Calculated properties

r2SCAN gives Rb₂Mg₃O₄ (C2/c) an electron density of states mass of 0.38 m_e, an effective density of conduction states at 300 K of 5.9e+18 per cm³, a distance to the next conduction band of 1.95 eV, a hole mass of 8.1 m_e, a hole density of states mass of 14 m_e and an effective density of valence states at 300 K of 1.3e+21 per cm³.